First-principles data

Task: estimate the r2SCAN + SOC result for CB electrons in Tl3NbS4 (No. 217).
Answer: thermoelectric power (TEP) at 600 K with doping of 1e+18 per cubic centimetre -601 μV K⁻¹, thermoelectric power (TEP) at 600 K with doping of 1e+19 per cubic centimetre -405 μV K⁻¹, thermoelectric power (TEP) at 600 K with doping of 1e+20 per cubic centimetre -222 μV K⁻¹ and thermoelectric power (TEP) at 600 K with doping of 1e+21 per cubic centimetre -114 μV K⁻¹

Q: What does DFT-HSE06 give for Rb2AuGaH6 (No. 8)?
A: The computed energy gap is 4.8 eV.

Q: What does DFT (LDA) give for CaPtCu2 (R3m)?
A: The formation enthalpy is -0.3 eV atom⁻¹.

Task: estimate the DFT-HSE06 result for the (100) surface of Pd6CuZn2 (Fmmm) (4.0 Å film).
Answer: work function Φ 4.9 eV

Q: What does r2SCAN+rVV10 with HSE06 band edges give for the InGaO3(0001)/Ta3N5(110) heterojunction?
A: The valence band discontinuity ΔEv (positive if higher in InGaO3) is -2.46 eV and the conduction band discontinuity ΔEc (positive if higher in InGaO3) is -1.40 eV.

Q: What does r2SCAN+rVV10 with HSE06 band edges give for P42/mnm Bi2MgO6(110) on P4mm BaTiO3(110)?
A: The valence band discontinuity ΔEv (positive if higher in Bi2MgO6) is -0.40 eV and the conduction band discontinuity ΔEc (positive if higher in Bi2MgO6) is -2.61 eV.

Q: What does DFT-r2SCAN give for trirutile Bi2MgO6?
A: The me* (∥ ab) is 0.19 m0 and the electron effective mass along [001] is 0.19 m0.

Task: estimate the DFT-HSE06 result for La2FeSbO7 (Imma).
Answer: computed energy gap 3.4 eV

Task: estimate the DFT-r2SCAN result for Ba3YInSb4 (No. 186).
Answer: mass density 5.54 g/cm³, energy relative to competing phases 228 meV/atom, cohesive energy 3.50 eV atom⁻¹ and DOS at the Fermi level 0.25 per eV per atom

Task: estimate the LDA+U, by the generalised Bloch theorem result for Na6Li2Co5MnW6O28 (No. 8).
Answer: spin-spiral period from the generalized Bloch theorem 9 Å

Task: estimate the DD-RSH-CAM result for a native Sm interstitial in Sm2O2(CN2) (No. 164) (remark: further charges may be stable; 4f levels left out).
Answer: trap level Et − Ev (3+/2+) 3.46 eV, trap depth Ec − Et (3+/2+) 2.64 eV, trap level Et − Ev (2+/+) 3.83 eV, trap depth Ec − Et (2+/+) 2.27 eV, trap level Et − Ev (+/0) 4.71 eV and donor ionization energy (+/0) 1.39 eV

Task: estimate the r2SCAN+rVV10 result for C12H10Br2Te (I41).
Answer: dNN(C–H) 1.08 Å, shortest C–C distance 1.39 Å, dNN(C–Te) 2.14 Å and dNN(Te–Br) 2.70 Å